{"formula": "(010) Bi₂O₃ surface", "sg": "Pbcn", "case": "5.2 Å thick film", "xc": "DFT-LDA", "E_vac − E_CBM [eV]": 2.5}